{"formula": "Na2 S5", "sg": "Pnma", "xc": "hybrid DFT (HSE06)", "high-frequency dielectric constant ε∞": 3.77, "refractive index n": 1.94, "birefringence": 0.198, "reflectance R (hν < Eg)": 0.102, "clamped-ion polarisability [Å³ per formula unit]": 18.6}
{"formula": "Cs1 S2 Sb1", "sg": "P21/c", "xc": "r2SCAN and r2SCAN+rVV10", "high-frequency dielectric constant ε∞": 5.21, "phonon contribution to the static permittivity": 11.4, "refractive index n": 2.28, "birefringence": 0.427, "reflectance R (hν < Eg)": 0.153, "clamped-ion polarisability [Å³ per formula unit]": 17.9}
{"formula": "Cs2ZrO3", "sg": "Cmcm", "xc": "hybrid DFT (HSE06)", "high-frequency dielectric constant ε∞": 3.19, "refractive index n": 1.79, "birefringence": 0.057, "reflectance R (hν < Eg)": 0.080, "clamped-ion polarisability [Å³ per formula unit]": 13.2}
{"formula": "AgMgF3", "sg": "R-3c", "xc": "hybrid DFT (HSE06)", "high-frequency dielectric constant ε∞": 2.45, "refractive index n": 1.56, "birefringence": 0.002, "reflectance R (hν < Eg)": 0.048, "clamped-ion polarisability [Å³ per formula unit]": 4.63}